Computed values

ordered LaCuZn0.5Cd0.5 (space group P-3m1, no. 164) by MACE-MPA-0 (machine-learned potential) -> volume 23.3 Å³/atom
HfPtS2 (space group R-3m, no. 166) by rev-vdW-DF2 -> volume 19.7 Å³/atom
MnNiIr6 (space group P4/mmm, no. 123) by r2SCAN -> volume 13.7 Å³/atom
Au2AgZn (space group P4/mmm, no. 123), under 3 GPa pressure by PET-MAD-S 1.6 (machine-learned potential) -> volume 16.2 Å³/atom
RbPtPb2 (space group Cmcm, no. 63) by r2SCAN -> volume 30.5 Å³/atom
Be2Zn3Se4Te (space group R3m, no. 160) by r2SCAN -> volume 21.6 Å³/atom
ordered Mo0.5W0.5S1.75Te0.25 (space group P3m1, no. 156), uniaxial strain ε = +0.8% along [11-20] by rev-vdW-DF2 -> volume 18.9 Å³/atom
Cs2PbClI4Br (space group I4mm, no. 107) by r2SCAN -> volume 43.3 Å³/atom